DFT results

r2SCAN meta-GGA run on ordered Hf0.5Ti0.5Ir (space group Pmma), 2/2 SL finished: mass per unit volume = 15.77 g cm⁻³, average nearest-neighbor distance = 2.716 Å, cell length a = 4.246 Å, lattice parameter b = 3.576 Å, cell parameter along the c axis = 8.473 Å, mean interatomic distance between hafnium and its 12 nearest neighbouring atoms = 2.881 Å
r2SCAN meta-GGA run on Cr-Fe-Rh compound CrFe2Rh2 (space group C2/c) finished: mass per unit volume = 9.30 g cm⁻³
r2SCAN meta-GGA run on Ce-Mn-Ni compound CeMnNi4 (space group F-43m) finished: mass per unit volume = 8.64 g cm⁻³, energy above the lowest-energy combination of other phases = 6 meV atom⁻¹, E_coh = 4.61 eV per atom, N(EF) = 0.45 per eV per atom
r2SCAN meta-GGA run on platinum germanide PtGe (space group C2/m), pressure: 2 GPa finished: mass per unit volume = 12.43 g cm⁻³, average nearest-neighbor distance = 2.417 Å, mean distance d_avg of the 4 nearest atoms from the Pt site = 2.535 Å
r²SCAN+rVV10 run on amorphous La0.41Ti0.4Ta0.19O1.89 (remark: a learned potential made the glass) finished: mass density ρm = 5.896 g cm⁻³, Young's modulus E = 96.720 GPa, average cation coordination = 6.424, avg. bond length = 2.227 Å, formation energy E_f = -3.500 eV per atom
r²SCAN+U+rVV10 run on cobalt molybdenum fluoride CoMoF7 (space group Cmmm) finished: mass per unit volume = 4.46 g cm⁻³, energy above the lowest-energy combination of other phases = 169 meV atom⁻¹
r2SCAN meta-GGA run on Sc12ZrAl3 (space group P4/mmm) finished: mass per unit volume = 3.28 g cm⁻³
r2SCAN meta-GGA run on In-Ga compound In8Ga3 (space group C2/m) (remark: elastically unstable) finished: mass per unit volume = 6.76 g cm⁻³
r²SCAN+rVV10 run on NiCo3S4 (space group P-3m1) finished: mass per unit volume = 5.38 g cm⁻³, energy above the lowest-energy combination of other phases = 15 meV atom⁻¹, E_coh = 4.51 eV per atom, N(EF) = 0.25 per eV per atom
r2SCAN meta-GGA run on BMg2N3Zn (space group P63/mmc) finished: mass per unit volume = 3.28 g cm⁻³, energy above the lowest-energy combination of other phases = 6 meV atom⁻¹, E_coh = 4.50 eV per atom
rev-vdW-DF2 run on neodymium iridium iodide NdIrI (space group R-3m) finished: mass per unit volume = 8.29 g cm⁻³, energy above the lowest-energy combination of other phases = -10 meV atom⁻¹, N(EF) = 0.30 per eV per atom
r2SCAN meta-GGA run on AuCuIn2O2Se2 (space group P-4m2) finished: mass per unit volume = 8.279 g cm⁻³, average nearest-neighbor distance = 2.427 Å, cell length a = 3.840 Å, cell parameter along the c axis = 9.252 Å, mean distance d_avg of the 4 nearest atoms from the In site = 2.183 Å
r2SCAN meta-GGA run on O4SbSc (space group I41md) finished: mass per unit volume = 5.39 g cm⁻³, energy above the lowest-energy combination of other phases = 23 meV atom⁻¹, E_coh = 5.52 eV per atom
r2SCAN meta-GGA run on CLa3S2 (space group Fddd) finished: mass per unit volume = 5.62 g cm⁻³, energy above the lowest-energy combination of other phases = 8 meV atom⁻¹, E_coh = 5.95 eV per atom, N(EF) = 0.29 per eV per atom
r²SCAN+rVV10 run on amorphous Zr92Al8 oxynitride with 41% N (remark: a learned potential made the glass) finished: mass density ρm = 5.434 g cm⁻³, Young's modulus E = 157.116 GPa, average cation coordination = 5.893, avg. bond length = 2.141 Å, formation energy E_f = -2.763 eV per atom
r²SCAN+U run on NiGeTeO6 (space group P42nm) finished: mass per unit volume = 6.38 g cm⁻³, energy above the lowest-energy combination of other phases = -5 meV atom⁻¹